## cubic GaAs, Na substitutional on Ga
DD-RSH-CAM results
remark: further charges may be stable
ZPL energy for hole capture by the -2 charge state: 0.78 eV
avg. phonon energy (h⁺ capture at q = -2): 17 meV

## Y2C3N6 (#167), interstitial Y
r2SCAN with HSE06 band edges results
ZPL energy for electron capture by the +2 charge state: 2.63 eV
d_FC (electron capture, initial charge state +2): 1.52 eV
average phonon energy for electron capture in charge state +2: 28 meV
Huang–Rhys factor (lower bound) for electron capture in the +2 charge state: 54.4
classical electron capture barrier for charge state +2: 0.20 eV
emission peak energy for radiative electron capture in charge state +2: 1.11 eV

## NaBS2 (R-3c), P on S's site, site 18e at 0.88 0 0.25
r2SCAN with HSE06 band edges results
ZPL energy for electron capture by the 0 charge state: 2.40 eV
d_FC (electron capture, initial charge state 0): 0.50 eV
average phonon energy for electron capture in charge state 0: 70 meV
Huang–Rhys factor (lower bound) for electron capture in the 0 charge state: 7.2
classical electron capture barrier for charge state 0: 1.81 eV
emission peak energy for radiative electron capture in charge state 0: 1.90 eV

## clinopyroxene MgCaGe2O6, Ca vacancy defect
r2SCAN with HSE06 band edges results
ZPL energy for electron capture by the -1 charge state: 3.06 eV
d_FC (electron capture, initial charge state -1): 1.29 eV
average phonon energy for electron capture in charge state -1: 63 meV
Huang–Rhys factor (lower bound) for electron capture in the -1 charge state: 20.6
classical electron capture barrier for charge state -1: 0.61 eV
emission peak energy for radiative electron capture in charge state -1: 1.77 eV